tetragonal AuIn (I4_1/amd) was studied in DFT (PBEsol), where its electronic density of states near the Fermi level (within about 0.2 eV) equals 0.397 states/eV per atom and its average Fermi velocity equals 10.18 10⁵ m/s.
Fd-3m ZnGa2O4(111) on 6H SiC(0001)B was studied in r²SCAN+rVV10 with HSE06 band edges, where its valence band lineup (ZnGa2O4 measured from SiC) equals -3.91 eV and its conduction band lineup (ZnGa2O4 measured from SiC) equals -2.41 eV.
hexagonal gadolinium(III) chloride was studied in DFT (r2SCAN), where its B/G ratio equals 1.93, its longitudinal sound velocity vL equals 3.82 km s⁻¹, its shear sound velocity equals 2.12 km s⁻¹, its average speed of sound equals 2.36 km s⁻¹, its θD equals 242 K and its lower limit of lattice thermal conductivity equals 0.53 W/(m K).
trigonal MgZn2As2 (P-3m1) was studied in DFT (r2SCAN), where its bulk modulus B equals 70 GPa.
triclinic AgSiF6 (P-1) was studied in DFT (r2SCAN), where its B/G ratio equals 1.77, its longitudinal sound velocity vL equals 3.73 km s⁻¹, its shear sound velocity equals 2.12 km s⁻¹, its average speed of sound equals 2.35 km s⁻¹, its θD equals 306 K and its lower limit of lattice thermal conductivity equals 0.84 W/(m K).
tetragonal Fe2CuBe2Al (P4/mmm) was studied in DFT (r2SCAN), where its highest magnetic moment on any atom equals 2.51 μ_B, its Js equals 0.00 T, its magnitude of the spin polarization at the Fermi level equals 0.00 % and its energy of the lowest non-ferromagnetic order relative to the ferromagnetic state equals -48 meV per magnetic atom.
Within r²SCAN+rVV10, monoclinic C9H10AgNO3 (P2_1) is found to have a me* of 4.60 m₀.
tetragonal NaCuIn2S4 (I-4) was studied in DFT (r2SCAN), where its average volume per atom equals 23.7 Å^3/atom.
Within hybrid DFT (HSE06), tetragonal YRu2GeSi (I4mm) (+1% biaxial strain in the (001) plane) (remark: without LO-TO splitting) is found to have a top zone-centre optical mode of 393 cm-1.
Within PBEsol+DMFT, tetragonal LaRh2PdB (P4/mmm) is found to have a maximum PM-phase persistent d-shell moment of 0.021 μ_B, a largest instantaneous d-shell moment m_inst of 1.198 μ_B and a m*/m_band of 1.053.
tetragonal FePtNi2N (P4/mmm) was studied in PBEsol+DMFT (remark: not the ground state), where its maximum PM-phase persistent d-shell moment equals 2.384 μ_B and its largest instantaneous d-shell moment m_inst equals 2.673 μ_B.
MgPdO3 (R3c) was studied in DFT (r2SCAN), where its max. thickness-shear k² equals 1.3 %, its largest thin-film piezoelectric coefficient e31,f equals 0.54 C m⁻² and its energy-harvesting figure of merit FOM_max equals 2.1 GPa.
Li4Al3Ge3O12I sodalite was studied in DFT (r2SCAN), where its 2p orbital population per O atom (occupied states) equals 5.2, its occupied O 2p band center relative to the valence band maximum equals -3.09 eV, its 5p orbital population per I atom (occupied states) equals 5.6 and its occupied I 5p band center relative to the valence band maximum equals -0.05 eV.
Within DFT (r2SCAN), tetragonal ScSnTaO6 (P4_2nm) (remark: signs depend on the cell's orientation) is found to have a SHG coefficient d33 of -2.00 pm/V and a SHG coefficient d31 of -1.26 pm/V.
orthorhombic K2Rb2TeSe (Imma) was studied in DFT (PBEsol), where its formation energy equals -1.02 eV atom⁻¹.
Within DFT (r2SCAN), Ga4GeBi2Se (I-42m) is found to have an average volume per atom of 27.8 Å^3/atom.